Ba5Bi3F (I4/mcm) (at 300 K) was studied in r²SCAN+rVV10, where its heat-carrier mean free path (median) equals 8.1 nm, its median group velocity of heat-carrying phonons equals 1.4 km/s and its median relaxation time τ of the heat carriers equals 5.4 ps.

Within r²SCAN+rVV10, the (10-11) facet of Bi3In3S8 (R-3m) (Bi termination above In) is found to have a vacuum work function of 3.05 eV.

Within RPA@PBEsol, Fe3Ni (P4/mmm) (remark: doubtful: it includes the strain energy of another functional's geometry) is found to have a formation enthalpy of -0.04 eV atom⁻¹.

In5As3S3 (Cm) was studied in r²SCAN+rVV10, where its K0 equals 39 GPa.

Sc2SiS (Cmcm) was studied in r2SCAN, where its C44 equals 50.8 GPa, its C55 equals 112 GPa and its C66 equals 60.9 GPa.

Within HSE06, F substituting for O next to Hf substituting for In in bixbyite indium sesquioxide (Ia-3) is found to have a pair binding energy for Fermi level at the host's own trapped hole's level (positive means attraction) of -0.49 eV, a pair binding energy for Fermi energy at mid-gap (positive means attraction) of -0.49 eV, a pair binding energy for Fermi energy at the conduction band edge (positive means attraction) of -0.49 eV and a pair binding energy for neutral defects (positive means attraction) of -0.49 eV.

The (010) facet of Ti2HgBr4 (C2/m) (6.9 Å film) was studied in HISS, where its calculated bandgap equals 1.56 eV.

Ba5Zr2N6 (C2/c) was studied in r2SCAN, where its Ba 5p orbital occupancy per atom equals 5.9, its DOS-weighted average of E − E_VBM over occupied Ba 5p states equals -12.36 eV, its Zr 4d orbital occupancy per atom equals 2.5, its DOS-weighted average of E − E_VBM over occupied Zr 4d states equals -1.81 eV, its N 2p orbital occupancy per atom equals 4.5 and its DOS-weighted average of E − E_VBM over occupied N 2p states equals -1.11 eV.

Within r2SCAN, the C 1s core level of Lu2(CN2)3 (R-3c) (reference: graphite, in space group 194) is found to have a core-level binding energy referenced to the VBM of 285.20 eV, a binding energy shift ΔEB of 0.80 eV, an initial-state core-level shift of -0.47 eV and a relaxation contribution to the binding energy shift of 1.27 eV.

Sr3Cu2AgZn3 (P-62c) was studied in PBEsol (remark: doubtful: the cell and its end members may not have kept one structure), where its formation energy referenced to the P-62m phases of SrAgZn and SrCuZn equals 2.106 meV per atom.

LaCrGeO5 (Pbam) was studied in r²SCAN+U, where its me* equals 1.20 mₑ.

LaYO3 (P-6m2) was studied in r2SCAN, where its lowest q = 0 optical phonon frequency ν_opt (minus sign if imaginary) equals 93.19 cm⁻¹, its Tr(κL)/3 at 300 K equals 12.15 W/m-K, its lattice thermal conductivity κ⊥ (normal to c) at 300 K equals 9.965 W/m-K, its c-axis component of the lattice thermal conductivity tensor at 300 K equals 16.52 W/m-K and its average lattice thermal conductivity of the isotopically pure crystal at 300 K equals 12.15 W/m-K.

Within r2SCAN, cubic K2SiH6 (Fm-3m) is found to have an average E_des (full H2 desorption) of 0.66 eV per molecule and a total mass fraction releasable as H2 of 5.38 %.

BaSr4Ni (C2/c) was studied in r2SCAN, where its modulus of rigidity (G) equals 8.0 GPa, its Young's modulus E equals 19.8 GPa, its Poisson's ratio (μ) equals 0.24, its mass density equals 3.14 g/cm^3, its hydrostatic bulk modulus equals 12.2 GPa and its universal anisotropy equals 0.76.

CdBiS2I (C2/m) was studied in PET-OMat-S (machine-learned potential), where its lowest q = 0 optical phonon frequency ν_opt (minus sign if imaginary) equals 19.46 cm⁻¹.

the orthorhombic ThSe2 (001)/cubic Si (111) interface was studied in r²SCAN+rVV10 with HSE06 band edges, where its valence band offset ΔEv (positive if lower in the substrate) equals -0.352 eV and its conduction band offset ΔEc (positive if lower in the substrate) equals -0.417 eV.